First-principles data

Crystal	Symmetry	Theory	Absolute entropy at 298.15 K [J/(mol K)]
gallium aluminum phosphide (Ga₂AlP₃)	P3m1	PET-OMAD-S (machine-learned potential)	152.04